1. SrIrZn (space group P-6m2): HSEsol cell volume V 67.02 Å³, number of formula units Z 1
2. HfNiSi (space group F-43m): optB86b-vdW unit cell volume 190.6 Å³, number of atoms in the cell 12
3. CsSmSe₂ (space group R3̄m): DFT-r2SCAN unit cell volume (hexagonal axes, Z = 3) 408.0 Å³
4. MgPd₂As (space group Cmcm): DFT-r2SCAN unit-cell volume 262.0 Å³, number of formula units Z 4
5. MoSi2-type FeAl₂: DFT-r2SCAN volume of the unit cell (6 atoms) 75.90 Å³, volume per atom 12.65 Å³
6. Pb₂GeF₈ (space group C2/m): PET-MAD-S 1.6 (machine-learned potential) volume of the conventional unit cell (Z = 2) 344.2 Å³
7. MgPbZnSe₃ (space group P3m1): MACE-MPA-0 (machine-learned potential) unit cell volume 177.7 Å³, number of formula units Z 1
8. Lu3Sc5Te (space group P-62m): SevenNet-0 (machine-learned potential) unit cell volume 232.6 Å³, number of formula units Z 1, volume per atom 25.84 Å³
9. Cs₂PbZnF₆ (space group P4mm): PBE0 unit cell volume (10 atoms) 193.1 Å³
10. normal spinel MgAl₂O₄: DFT-HSE06 volume of the unit cell 526.9 Å³, number of formula units Z 8, volume per atom 9.408 Å³
11. MgCd₅Se₂Te₄ (space group P3m1): DFT-r2SCAN unit cell volume 393.7 Å³, number of atoms in the cell 12, volume per atom 32.81 Å³
12. La2PtSb2 (space group P63/mmc): SevenNet-l3i5 (machine-learned potential) conventional cell volume 297.6 Å³, number of atoms in the cell 10, volume per atom 29.76 Å³